First-principles data

Bi 4f in mullite-type Bi2Al4O9 (reference: bismuth, in space group 166) was studied in r2SCAN, where its core-level binding energy referenced to the VBM equals 157.28 eV, its core-level binding energy shift equals 0.28 eV, its initial-state BE shift equals -1.26 eV and its screening contribution to the core-level shift equals 1.53 eV. The Ga 2p core level of Ga4As3P in P-43m (reference: gallium, in space group 64) was studied in r2SCAN, where its core-level binding energy referenced to the VBM equals 1116.63 eV, its core-level binding energy shift equals 0.23 eV, its initial-state BE shift equals -0.36 eV and its screening contribution to the core-level shift equals 0.59 eV.